Simulation summary

At the r2SCAN level, Sr4La3Ge13 (#63) shows a cell volume V (Z = 4) of 2014 Å³ and a volume per atom of 25.18 Å³.
According to r2SCAN, YAlC (Cmcm) has a conventional cell volume (12 atoms) of 196.7 Å³.
According to SevenNet-l3i5 (machine-learned potential), Co2WTeO8 (#3) has a volume of the unit cell of 137.5 Å³ and a number of atoms in the cell of 12.
At the PET-OMat-S (machine-learned potential) level, pucherite (bismuth vanadate) shows a unit cell volume (24 atoms) of 330.7 Å³.
At the PBEsol level, Ti3NbFe (#12) shows a unit-cell volume of 299.7 Å³ and a number of formula units Z of 4.
According to r2SCAN, Cu3Au-type TiZn3 has a conventional cell volume of 58.51 Å³, a number of atoms in the cell of 4 and a volume per atom of 14.63 Å³.
At the r2SCAN level, Ni5SiBi (#123) shows a volume of the unit cell (7 atoms) of 90.51 Å³ and a volume per atom of 12.93 Å³.
According to PBEsol+D3(BJ), Rb2Li2CaZnSe4 (C222) has a cell volume V (20 atoms) of 498.5 Å³.
At the r2SCAN+rVV10 level, K2OsO2Br4 (#139) shows a volume of the unit cell of 464.9 Å³, a number of atoms in the cell of 18 and a volume per atom of 25.83 Å³.
At the r2SCAN level, Pd5CdP (#123) shows a cell volume V of 108.4 Å³ and a number of atoms in the cell of 7.
At the r2SCAN level, lithium orthoantimonate (#13) shows a conventional cell volume of 150.7 Å³ and a number of atoms in the cell of 16.
According to PET-OMat-S (machine-learned potential), Hf2ZrO6 (#164) has a conventional cell volume of 98.72 Å³ and a number of formula units Z of 1.
According to HSEsol, MgCd5Si6P12 (#1) has a volume of the conventional unit cell of 997.9 Å³, a number of atoms in the cell of 48 and a volume per atom of 20.79 Å³.
According to r2SCAN+rVV10, BaY2F8 (C2/m) has a unit cell volume (Z = 2) of 303.6 Å³.
According to MACE-MPA-0 (machine-learned potential), willemite-II Si3N4 (I-43d) has a unit-cell volume of 273.0 Å³ and a number of formula units Z of 4.
At the r2SCAN level, Sn5PbSiO8 (Imm2) shows a conventional cell volume (Z = 2) of 560.4 Å³.